{"formula": "S3 Sr1", "sg": "P-421m", "xc": "r2SCAN meta-GGA", "remark": "signs depend on the cell's orientation", "piezoelectric matrix element e14 (stress-charge form) [C/m2]": -0.38, "piezoelectric matrix element e36 (stress-charge form) [C/m2]": -0.43}
{"formula": "O6 Os1 Sc1 Ti1", "sg": "P1", "xc": "r²SCAN+U", "bulk modulus B0 [GPa]": 126}
{"formula": "Ge3 Ir4 La2 Mg1", "sg": "P-4m2", "xc": "r2SCAN meta-GGA", "average Bader volume of La [Å^3]": 20.4, "average Bader volume of Mg [Å^3]": 5.6, "average Bader volume of Ir [Å^3]": 24.0, "average Bader volume of Ge [Å^3]": 15.6}
{"formula": "Cu1 F6 Zr1", "sg": "I4/mmm", "xc": "r2SCAN meta-GGA", "distance between the nearest copper and fluorine atoms [Å]": 1.92, "distance between the nearest zirconium and fluorine atoms [Å]": 1.98}
{"formula": "In2 Sn1", "sg": "I4/mmm", "xc": "r2SCAN meta-GGA", "bulk modulus B0 [GPa]": 43}
{"formula": "Ba1 Cd11", "sg": "I41/amd", "xc": "r2SCAN meta-GGA", "number of 5p electrons per barium atom in filled states": 6.0, "centre of gravity of the occupied Ba 5p states with respect to the Fermi energy [eV]": -14.14, "number of 4d electrons per cadmium atom in filled states": 10, "centre of gravity of the occupied Cd 4d states with respect to the Fermi energy [eV]": -9.42}
{"formula": "Pt1 Rh3 Ru3", "sg": "P63/m", "xc": "r2SCAN meta-GGA", "N(EF) [per eV per atom]": 1.23}
{"formula": "open-framework Si (Si24)", "case": "shear strain of +1.12% between the [010] and [001] directions", "xc": "GFN1-xTB (tight binding)", "softest optical mode frequency at q = 0 (negative if unstable) [cm^-1]": 46.55}